Computed values

Within AM05, Ge2 La1 Rh1 Zn1 [I-4m2, no. 119] is found to have a volume of 18.5 Å³ per atom.

Within r2SCAN, Y2Hf2N3 [C2/m] is found to have a volume of 15.1 Å³ per atom.

Within PBEsol, Ti4Mo3 [Cm] (at 5 GPa) is found to have a volume of 15.3 Å³ per atom.

Li3 O4 Re1 [I-42m, no. 121] was studied in SCAN+rVV10, where its volume equals 10.5 Å³ per atom.